Calculated properties

Compound; Space group; Method; Remark; Energy required to release solid manganese [eV per Mn atom]
MnIr3; Pm-3m, cubic; r²SCAN; the crystal is unstable; 0.70